Calculated properties

| Compound | Space group | Theory | Remark | Total magnetic moment [μB per formula unit] |
|---|---|---|---|---|
| PdCaF6 | R-3, No. 148 | r2SCAN | - | 0.00 |
| In2FeNaF6 | Fm-3m, No. 225 | r²SCAN+U | - | 0.00 |
| TaSiAs | P4/nmm | r2SCAN | - | 0.00 |
| Hf3Ba2O8 | P-4m2, No. 115 | r²SCANh | - | 0.00 |
| Rh4As2P3Te3 | P1, No. 1 | r2SCAN | - | 0.00 |
| FeRuBi2O6 | R3, No. 146 | PBE | another spin order may be lower | 4.85 |
| Pb15Zr16SnO48 | Imm2 | HSE06 | - | 0.00 |
| Fe7CaO12 | Im-3, No. 204 | optPBE-vdW | not the ground state | 13.96 |
| Pu2UYN4 | P2/m, No. 10 | r2SCAN | - | 10.3 |
| NiScO3 | R3c, No. 161 | HSE12s | another spin order may be lower | 1.0 |
| FeB-type CuY | - | r²SCAN+rVV10 | - | 0.00 |
| Ti2Co | I4/mmm | r²SCAN+SOC | - | 0.54 |
| LuFeC2 | P4/nmm | AM05 | doubtful: the result may owe much to the strain of another method's geometry; another spin order may be lower | 1.41 |
| hafnium tetrachloride | P2/c, No. 13 | r²SCAN+rVV10 | - | 0.00 |
| Co2LuAs2 | I4/mmm, No. 139 | HSE06 | another spin order may be lower | 1.91 |
| Ru4Cu3CeO12 | Im-3, No. 204 | r²SCAN+U | - | 3.0 |
| La2NF | Fd-3m | r2SCAN | - | 0.00 |
| AlGeSe | R-3m, No. 166 | r²SCAN+rVV10 | - | 0.00 |
| TcNiBa2O6 | R-3m, No. 166 | r²SCAN+U | the magnetic order is undecided | 3.0 |
| MoBaN2 | P4/nmm, No. 129 | r2SCAN | - | 1.31 |
| TiMnO2Br2 | Pmm2, No. 25 | vdW-DF-cx | - | 0.00 |
| Lu16V15O64P | I-4m2, No. 119 | r2SCAN | - | 0.00 |
| Ba3IrO7 | P4/mbm | r2SCAN | - | 1.00 |
| Zn2Fe5P | I4/mcm, No. 140 | r2SCAN | - | 13.13 |
| Np2AgI8 | C2/m, No. 12 | r²SCAN+rVV10 | - | 7.00 |
| CuMn2Nd2Ge4 | C222, No. 21 | r2SCAN | 4f moments left out | 8.11 |
| TaMn2Ge | I4/mmm, No. 139 | r2SCAN | - | 0.00 |
| Sc3N2 | R-3m | r2SCAN | - | 0.00 |
| Cu5LuS4 | C2/m, No. 12 | r2SCAN | - | 0.00 |
| CsCdAl2P3 | Ama2 | r2SCAN | - | 0.00 |
| Nd2Pt4Al3 | Cmce | r2SCAN | 4f moments left out | 0.00 |
| cubic pyrochlore terbium pyrogermanate | - | r2SCAN | 4f moments left out | 0.00 |